Cu3PtCa2Ge4 [P-4m2] was studied in r²SCAN, where its Ca 3d contribution to N(E_F) in states per eV per Ca atom equals 0.34, its Pt 5d contribution to N(E_F) in states per eV per Pt atom equals 0.43, its Cu 3d contribution to N(E_F) in states per eV per Cu atom equals 0.14, its Ge 4s contribution to N(E_F) in states per eV per Ge atom equals 0.067 and its Ge 4p contribution to N(E_F) in states per eV per Ge atom equals 0.47.

Within r²SCAN, NiSc2As [Amm2] is found to have a product of resistivity and electron mean free path along the least favourable axis of 38.2 ×10⁻¹⁶ Ω m².

Na3PaPu3Te8 [R-3m] was studied in r2SCAN+rVV10, where its magnetic moment equals 0.00 μ_B/atom.

Sc3Si2Se [Pmmn] was studied in r²SCAN, where its G equals 66 GPa and its E-modulus equals 161 GPa.

Within HISS, MgGeAs2 [Pna21] is found to have a hole effective mass (harmonic mean over directions) of 0.273 m₀.

MnN2S2 [P-1] was studied in r2SCAN+rVV10, where its in-plane electron mass equals 0.90 m₀, its DOS effective mass m_d* of the conduction band equals 5.5 m₀, its N_c at 300 K equals 3.2e+20 cm^-3, its energy offset of the next same-spin conduction band equals 0.07 eV, its hole effective mass m_h* equals 0.60 m₀ and its m_h* (∥ layers) equals 0.40 m₀.

C4H8ClNO2S [P21/c] was studied in r2SCAN+rVV10, where its EFG V_zz (N) equals -7.35 ×10²¹ V/m², its N quadrupolar asymmetry parameter η_Q equals 0.31, its unsigned quadrupole coupling constant (QCC) of N equals 3.63 MHz, its maximum nitrogen nuclear quadrupole resonance (NQR) frequency equals 3.01 MHz, its EFG V_zz (S) equals 26.4 ×10²¹ V/m² and its S quadrupolar asymmetry parameter η_Q equals 0.61.

Within r2SCAN+rVV10, BeHgTe2 [I-42d] is found to have a √⟨u²⟩ per Cartesian component for Hg at 0 K of 0.044 Å, a √⟨u²⟩ per Cartesian component for Be at 0 K of 0.072 Å and a √⟨u²⟩ per Cartesian component for Te at 0 K of 0.039 Å.

The P_Se defect in AgRbSe4 [P212121] (Wyckoff position 4a (0.14, 0.36, 0.82)) was studied in r2SCAN+rVV10 with HSE06 band edges, where its PL FWHM (300 K, hole capture, initial charge -1) equals 0.29 eV.

Within r²SCAN, La2(HPO3)3·2H2O [P-1] is found to have a frequency of the highest phonon mode of 3781 cm⁻¹, a highest LO phonon frequency at Γ of 3781 cm⁻¹, an average phonon frequency of 778 cm⁻¹, a Debye temperature θ_D from the average phonon frequency of 1492 K, a width of the widest forbidden frequency range between phonon bands of 787 cm⁻¹ and a zero-point vibrational energy (ZPVE) of 144.6 meV atom⁻¹.

NiHo3Ge2 [Pnma] was studied in r²SCAN, where its mean atoms-in-molecules (AIM) charge on Ho equals 1.46 e, its mean atoms-in-molecules (AIM) charge on Ni equals -0.97 e and its mean atoms-in-molecules (AIM) charge on Ge equals -1.71 e.

Within r2SCAN+rVV10, Y2CaSe4 [Imma] (at a temperature of 600 K) is found to have a 100 × F_cubic/F_harmonic at classical thermal displacements of 26, a percent of heat-carrying phonon scattering due to four-phonon processes of 10 and a coherence contribution to lattice thermal conductivity in percent of 10.